First-principles data

Li on Mg's site in Mg3TeSe2 [Cc] (site 4a at 0.03 0.24 0.5, in the growth that favours it most) was studied in r2SCAN+rVV10 with HSE06 band edges (remark: further charges may be stable), where its formation energy (charge 0, Fermi level at VBM) equals 1.02 eV and its formation energy (charge -1, Fermi level at VBM) equals 2.12 eV.
Within r2SCAN+rVV10 with HSE06 band edges, Pm-3m NdB6(111) on I-42m Cu2ZnGeSe4(103) (remark: this method failed a lab check: a barrier's change between two metals on one substrate; 4f levels left out) is found to have an n-type barrier height of 0.10 eV and a p-type barrier height of 0.70 eV.
AuSbF2 [C2/m] was studied in r2SCAN+rVV10, where its mass per unit volume equals 7.99 g cm⁻³, its energy relative to the most stable decomposition products equals 292 meV per atom and its cohesive energy equals 3.48 eV per atom.
CsK3Cd2H8 [P-3m1] was studied in HSE, where its computed minimum direct band gap equals 3.68 eV and its computed band gap including spin-orbit coupling equals 3.65 eV.
Within r²SCAN, the BeCdHgTe$_{3}$(010) surface [Cm] (8.7 Å thick film) is found to have a computed VBM–CBM gap of 1.76 eV.
Within r2SCAN+rVV10, rhombohedral Bi is found to have a percentage change in lattice constant a for a volume change of 1% of 0.13 and a % change in c per 1% change in cell volume of 0.74.
Within r²SCAN, Y6SbP3Se2 [C2/m] is found to have an unscreened Drude plasma energy of 3.92 eV, a lowest principal unscreened plasma frequency of 3.55 eV, a lowest plasmon excitation energy of 16.29 eV, a solar absorptance α$_{s}$ (opaque) of 64 %, a luminous transmittance of a 10 nm thick film of 57 % and a bandwidth of hyperbolic dispersion of 0.00 eV.
Within HSE, a B vacancy defect in Lu$_{3}$B$_{5}$O$_{12}$ [Pmna] (Wyckoff position 8i (0.2, 0.47, 0.85)) (remark: further charges may be stable) is found to have an ε(-2/-3) − E$_{v}$ of 2.55 eV and an E$_{c}$ − ε(-2/-3) of 4.62 eV.
Within r2SCAN+U, BaCu$_{3}$Ti$_{4}$O$_{12}$ [Im$\bar{3}$] is found to have an energy above hull (E$_{hull}$) of 74 meV per atom and a mass per unit volume of 5.61 g cm⁻³.
CdGa$_{4}$As$_{4}$S [R3m] was studied in HSE, where its computed minimum direct band gap equals 1.18 eV, its computed band gap including spin-orbit coupling equals 1.07 eV, its mass per unit volume equals 5.13 g cm⁻³ and its energy relative to the most stable decomposition products equals 9 meV per atom.
hexagonal FeInO$_{3}$ was studied in r2SCAN+U, where its mass per unit volume equals 6.14 g cm⁻³ and its energy relative to the most stable decomposition products equals 11 meV per atom.
Electrons in the conduction band of delafossite SmCuO$_{2}$ was studied in HSE, where its maximum power factor divided by relaxation time at 300 K equals 12 ×10¹⁰ W/(m K² s), its maximum power factor divided by relaxation time at 600 K equals 31 ×10¹⁰ W/(m K² s) and its maximum power factor divided by relaxation time at 900 K equals 54 ×10¹⁰ W/(m K² s).
Within r²SCAN, NaGeH [P2$_{1}$/m] is found to have an average volume per atom of 17.5 Å³ per atom.
C2H12BI3N2 [P21/m] was studied in r2SCAN+rVV10, where its formation energy per atom equals -0.31 eV per atom.
Zr$_{2}$TiPd$_{4}$Sb$_{4}$ [I$\bar{4}$2m] was studied in r2SCAN + spin-orbit coupling (remark: The undoped crystal's own electrons and holes change the coefficient by 10 μV/K or more up to 10¹⁸ per cm³ at 600 K and up to 10¹⁹ at 900 K, and the second set's often at heavier doping and lower temperature too. Those values hang on the gap, and on giving electrons and holes the same relaxation time. HSE06 gives these bands a gap of 0.79 eV), where its Seebeck coefficient α at 300 K without doping equals 258 uV/K, its Seebeck coefficient α at 600 K without doping equals 99 uV/K and its Seebeck coefficient α at 900 K without doping equals 43 uV/K.
K2LiAlP2 [Ibam] was studied in r²SCAN, where its average on-site IFC (K) equals 36 N/m, its average on-site IFC (Li) equals 42 N/m, its average on-site IFC (Al) equals 152 N/m and its average on-site IFC (P) equals 114 N/m.